compound; space group; system; functional; remark; result
cobalt diphosphide; P2_1/c; S-for-P substitution, site 4e at 0.34 0.63 0.13; DFT-HSE06; further charges may be stable; "transition level above valence band (+1/0) 0.75 eV; transition level below conduction band (+1/0) 0.02 eV"
SrLa2O4; Fd-3m; interstitial O; r2SCAN with HSE06 band edges; -; "transition level above valence band (+1/0) 0.76 eV; transition level below conduction band (+1/0) 4.38 eV; transition level above valence band (0/-2) 2.46 eV; transition level below conduction band (0/-2) 2.69 eV"
potassium lithium yttrium fluoride; P2_1/c; interstitial Y; DFT-HSE06; -; "transition level above valence band (+2/+1) 6.94 eV; transition level below conduction band (+2/+1) 2.63 eV; transition level above valence band (+1/0) 8.19 eV; transition level below conduction band (+1/0) 1.37 eV"
CdCu2S2SiTe2; Fmm2; Tb-for-Cd substitution; DFT-HSE06; 4f levels left out; "transition level above valence band (+1/0) 1.15 eV; transition level below conduction band (+1/0) 0.02 eV"
Ba3CdTa2O9; P-3m1; Li on Cd's site; DFT-HSE06; -; "transition level above valence band (+1/-1) 0.96 eV; transition level below conduction band (+1/-1) 4.14 eV"
AgIn2SbTe2; Cmc2_1; interstitial H atom; DFT-HSE06; -; "transition level above valence band (+1/0) 0.47 eV; transition level below conduction band (+1/0) 0.00 eV"
high-pressure clinoenstatite (magnesium metasilicate); C2/c; interstitial Mg; DFT-HSE06; further charges may be stable; "transition level above valence band (+2/0) 4.28 eV; transition level below conduction band (+2/0) 2.36 eV"
Au3ScO6 (gold scandium oxide); P-1; O vacancy, site 2i at 0.32 0.65 0.67; DFT-HSE06; -; "transition level above valence band (0/-1) 1.99 eV; transition level below conduction band (0/-1) 0.54 eV"
hafnon (hafnium(IV) silicate); -; complex formed by a Si-on-Hf antisite defect and a P-for-Si substitution; PBE0; -; "transition level above valence band (+1/0) 5.41 eV; transition level above valence band (0/-1) 5.53 eV"
Mg2CdTe3 (magnesium cadmium telluride); Cc; Al-for-Mg substitution, site 4a at 0 0.08 0; DD-RSH-CAM; -; "transition level above valence band (+1/-1) 2.91 eV; transition level below conduction band (+1/-1) 0.39 eV"
w-boron nitride; P6_3mc; interstitial N; r2SCAN with HSE06 band edges; -; "transition level above valence band (+1/0) 1.47 eV; transition level below conduction band (+1/0) 5.06 eV; transition level above valence band (0/-1) 3.00 eV; transition level below conduction band (0/-1) 3.53 eV"
wurtzite aluminium nitride; -; interstitial W atom; DD-RSH-CAM; further charges may be stable; "transition level above valence band (+4/+3) 1.67 eV; transition level below conduction band (+4/+3) 4.80 eV; transition level above valence band (+3/+2) 2.52 eV; transition level below conduction band (+3/+2) 3.95 eV"